Simulation summary

According to r2SCAN with HSE06 band edges, Al incorporated on the Si sublattice in triclinic CaO₅Si₂ (site 1a: 0 0 0) (remark: further charges may be stable) has an E_ZPL (electron capture, initial charge 0) of 5.32 eV, a lattice reorganization energy λ (e⁻ capture, initial q = 0) of 1.61 eV, a mean energy of the phonons coupled to electron capture by a center of charge 0 of 81 meV, a HR factor S, lower limit (e⁻ capture, charge state 0) of 19.8, a classical electron capture barrier ΔEb (initial charge 0) of 2.12 eV and a PL peak position for radiative electron capture by the 0 charge state of 3.70 eV.